Simulation summary

According to r2SCAN meta-GGA, cobalt metal (#227) has a volume of the conventional unit cell of 270.4 Å³, a number of atoms in the cell of 24 and a volume per atom of 11.27 Å³.
At the r²SCAN+U level, Ba2CeTaO6 (#12) shows a volume of the conventional unit cell (20 atoms) of 319.6 Å³.
At the r2SCAN meta-GGA level, Ca3Au4Ge2 (#12) shows a volume of the conventional unit cell (Z = 2) of 392.1 Å³.
According to PET-OMAD-S+D3(BJ) (machine-learned potential), YPdAs (#216) has a volume of the conventional unit cell (Z = 4) of 241.0 Å³ and a volume per atom of 20.08 Å³.
According to r²SCAN+SOC, Fr4CaP2 (#166) has a volume of the conventional unit cell (hexagonal axes, 21 atoms) of 1115 Å³.
According to PET-OMat-S+D3(BJ) (machine-learned potential), tetragonal perovskite lead(II) titanate (remark: doubtful: it relaxed to a cell whose proportions differ from the given one's by over 8%) has a volume of the conventional unit cell (Z = 1) of 64.47 Å³.
At the PET-OMat-S (machine-learned potential) level, WV3O8 (#10) (remark: doubtful: it relaxed to a cell whose proportions differ from the given one's by over 8%) shows a volume of the conventional unit cell of 130.8 Å³ and a number of atoms in the cell of 12.
According to r2SCAN meta-GGA, cesium tetraperoxotantalate(V) (#121) has a volume of the conventional unit cell of 458.4 Å³, a number of atoms in the cell of 24 and a volume per atom of 19.10 Å³.